{"formula": "Sm3AgSiS7", "sg": "P63", "xc": "DFT-r2SCAN", "heat capacity C_v at 50 K [J/(mol K)]": 76, "heat capacity C_v at 100 K [J/(mol K)]": 163, "heat capacity C_v at 200 K [J/(mol K)]": 241, "heat capacity C_v at 298 K [J/(mol K)]": 269, "heat capacity C_v at 600 K [J/(mol K)]": 290, "heat capacity C_v at 1000 K [J/(mol K)]": 296}
{"formula": "La3Ga4Ge4", "sg": "P2/m", "xc": "DFT-r2SCAN", "formation energy relative to the convex hull [meV per atom]": 11, "cohesive energy [eV per atom]": 4.21, "DOS at the Fermi level [per eV per atom]": 0.14, "band value of the electronic specific heat coefficient [mJ/(mol K²)]": 3.7, "volumetric mass density [g/cm3]": 6.34}
{"formula": "Cs2PdH4", "sg": "P42/mnm", "xc": "r²SCAN+rVV10", "lattice vibrational entropy at 50 K [J/(mol K)]": 49.7, "lattice vibrational entropy at 100 K [J/(mol K)]": 95.2, "lattice vibrational entropy at 200 K [J/(mol K)]": 150.5, "lattice vibrational entropy at 298 K [J/(mol K)]": 189.0, "lattice vibrational entropy at 600 K [J/(mol K)]": 275.1, "lattice vibrational entropy at 1000 K [J/(mol K)]": 350.7}
{"formula": "sulvanite-type copper vanadium telluride (Cu3VTe4)", "sg": "P-43m", "xc": "r²SCAN+rVV10", "lattice vibrational entropy at 50 K [J/(mol K)]": 44.8, "lattice vibrational entropy at 100 K [J/(mol K)]": 117.6, "lattice vibrational entropy at 200 K [J/(mol K)]": 228.0, "lattice vibrational entropy at 298 K [J/(mol K)]": 301.6, "lattice vibrational entropy at 600 K [J/(mol K)]": 437.6, "lattice vibrational entropy at 1000 K [J/(mol K)]": 538.4}
{"formula": "SnSi5", "sg": "Cmc21", "xc": "DFT-PBEsol", "minimum optical phonon frequency ω_min at the Γ point (imaginary modes negative) [cm^-1]": 24.18, "coefficient of linear expansion at 300 K averaged over the three principal axes [10⁻⁶/K]": 1.371, "thermodynamic Grüneisen parameter γ_th at 300 K": 0.193, "C_p(300 K) [J/(mol K)]": 126.18, "third-law entropy at 298.15 K [J/(mol K)]": 150.18}
{"formula": "olivine-type Mg2GeSe4", "xc": "DFT-r2SCAN", "lattice vibrational entropy at 50 K [J/(mol K)]": 27.3, "lattice vibrational entropy at 100 K [J/(mol K)]": 83.3, "lattice vibrational entropy at 200 K [J/(mol K)]": 175.7, "lattice vibrational entropy at 298 K [J/(mol K)]": 238.7, "lattice vibrational entropy at 600 K [J/(mol K)]": 357.0, "lattice vibrational entropy at 1000 K [J/(mol K)]": 445.2}
{"formula": "CrSiAsO", "sg": "Pmc21", "xc": "DFT-r2SCAN", "heat capacity C_v at 50 K [J/(mol K)]": 15.2, "heat capacity C_v at 100 K [J/(mol K)]": 41.6, "heat capacity C_v at 200 K [J/(mol K)]": 69.6, "heat capacity C_v at 298 K [J/(mol K)]": 82.0, "heat capacity C_v at 600 K [J/(mol K)]": 94.0, "heat capacity C_v at 1000 K [J/(mol K)]": 97.6}
{"formula": "Gd2Au5Al10Si2", "sg": "I4/mmm", "xc": "DFT-r2SCAN", "formation energy relative to the convex hull [meV per atom]": 17, "cohesive energy [eV per atom]": 4.28, "DOS at the Fermi level [per eV per atom]": 0.25, "band value of the electronic specific heat coefficient [mJ/(mol K²)]": 11.2, "volumetric mass density [g/cm3]": 7.68, "ΔH_f (incl. SOC) [eV per atom]": -0.607}